Computed values

## amorphous SiN$_{1.333}$, substitutional Na impurity at the Si site, site-averaged, E$_F$ at the VBM, referenced to bcc Na and elemental Si
DFT-r2SCAN results
remark: the same calculation in HSE06 failed its lab check in oxides; a learned potential made the glass
formation energy of the defect with charge -1: 7.29 eV
formation energy of the defect with charge -2: 8.60 eV
formation energy of the defect with charge -3: 10.28 eV

## amorphous Ta$_2$O$_5$, substitutional Nb impurity at the Ta site, averaged over sites, E$_F$ = E$_{VBM}$, chemical potentials from bcc Nb and bcc Ta
DFT-r2SCAN results
remark: the same calculation in HSE06 failed its lab check; a learned potential made the glass
formation energy of the defect with charge +1: 0.58 eV
formation energy of the defect with charge 0: 0.65 eV
formation energy of the defect with charge -1: 4.10 eV
formation energy of the defect with charge -2: 7.99 eV